compound; space group; functional; remark; result
ilmenite TiSnO₃; -; r2SCAN+rVV10; -; volume of the conventional unit cell (hexagonal axes, 30 atoms) 455.7 Å³
PtNiAl₂; Pmn2₁, No. 31; PBEsol; -; volume of the conventional unit cell (Z = 2) 108.8 Å³
Cs₃SrTlPb₃; C2/m, No. 12; r2SCAN; -; volume of the conventional unit cell (Z = 4) 1540 Å³
Pt₁₄CuGe; P4/mmm, No. 123; r2SCAN; -; volume of the conventional unit cell (16 atoms) 241.0 Å³
K2LiGaF6; Fm-3m; r2SCAN; -; "volume of the conventional unit cell (Z = 4) 496.4 Å³; volume per atom 12.41 Å³"
lanthanum yttrium oxide; Imma, No. 74; r2SCAN; -; "volume of the conventional unit cell (Z = 4) 309.6 Å³; volume per atom 15.48 Å³"
CaMgGe₃; Pmn2₁, No. 31; LDA; -; "volume of the conventional unit cell 237.6 Å³; number of atoms in the cell 10"
MgGaAlSe₃Te; P1, No. 1; PBEsol; -; volume of the conventional unit cell (Z = 1) 186.6 Å³
Cs₄PtP₂S₈; P-1, No. 2; r2SCAN+rVV10; -; "volume of the conventional unit cell (Z = 1) 450.6 Å³; volume per atom 30.04 Å³"
Ta₃Mg; P4/mmm, No. 123; PET-OMAD-S (machine-learned potential); -; "volume of the conventional unit cell (4 atoms) 72.91 Å³; volume per atom 18.23 Å³"
Na2CaOF2; P4/mmm; PBE; -; "volume of the conventional unit cell 101.9 Å³; number of formula units Z 1"
MnPtSb; F-43m; PBE; -; "volume of the conventional unit cell 241.6 Å³; number of atoms in the cell 12"
GeSiO₄; C222₁, No. 20; r2SCAN; -; "volume of the conventional unit cell 343.9 Å³; number of formula units Z 4"
CuHg₂AsS₄; Cm, No. 8; r2SCAN+rVV10; -; volume of the conventional unit cell (Z = 2) 358.9 Å³
Li₂UTi₂S₆; C2/m, No. 12; r2SCAN; -; "volume of the conventional unit cell 427.0 Å³; number of atoms in the cell 22; volume per atom 19.41 Å³"
rock salt lead telluride; Fm-3m, No. 225; r2SCAN; -; volume of the conventional unit cell (8 atoms) 277.7 Å³
AgAu2Pb; Cmc21; WC; -; "volume of the conventional unit cell 318.7 Å³; number of formula units Z 4; volume per atom 19.92 Å³"
Hf₃Cd₂HgGa₆; C2/m, No. 12; MACE-MPA-0 (machine-learned potential); -; "volume of the conventional unit cell 440.5 Å³; number of formula units Z 2"
NaHf₄C₁₈S₈; P3m1, No. 156; r2SCAN+rVV10; -; "volume of the conventional unit cell 481.4 Å³; number of atoms in the cell 31"
RhIn₂; I4/mcm, No. 140; HSE06; -; "volume of the conventional unit cell 241.7 Å³; number of formula units Z 4; volume per atom 20.14 Å³"
MgIrRuFeC; Pmmm; LDA; "not the ground state; doubtful"; volume of the conventional unit cell (5 atoms) 60.26 Å³
SrBi₂F₁₁; Ibam, No. 72; r2SCAN; -; volume of the conventional unit cell (56 atoms) 950.9 Å³
BiSbSe₃; Pm, No. 6; PBEsol; -; "volume of the conventional unit cell (10 atoms) 295.1 Å³; volume per atom 29.51 Å³"
MgCdS₂; C2/m, No. 12; PBEsol; -; "volume of the conventional unit cell 191.1 Å³; number of formula units Z 2"